Q: What does PET-MAD-S 1.6 (machine-learned potential) give for TaVGe₄ in C2/m, #12 (at 5 GPa) (remark: without LO-TO splitting)?
A: The maximum zone-center phonon frequency (no LO-TO splitting) is 283 cm^-1.

Q: What does r²SCAN give for AlIrSrSi₂ in I-4m2, #119?
A: The electric field gradient V_zz at Sr is -1.41 ×10²¹ V/m², the EFG asymmetry parameter η at the Sr site is 0.00, the abs(C_Q) for Sr is 10.4 MHz, the highest zero-field quadrupole resonance frequency of the Sr nuclei is 1.73 MHz, the electric field gradient V_zz at Al is -0.46 ×10²¹ V/m² and the EFG asymmetry parameter η at the Al site is 0.00.

Task: estimate the r²SCAN+rVV10 result for a neutral vacant K site in YDy₂K₃Te₆ in C2/m, #12 (Wyckoff site 4g, x = 0, y = 0.33, z = 0, potassium-rich environment).
Answer: formation energy of the unrelaxed defect 3.17 eV

Q: What does MACE-MPA-0 (machine-learned potential) give for ordered Hf₀.₅Ti₁.₅NbN₃ in P312, #149?
A: The C44 is 106.4 GPa, the polycrystalline Poisson's ratio ν (Hill average) is 0.302, the longitudinal sound velocity v_l (polycrystalline) is 7.816 km s⁻¹, the shear sound speed (polycrystalline) is 4.162 km s⁻¹ and the Debye temperature from elastic constants is 629.6 K.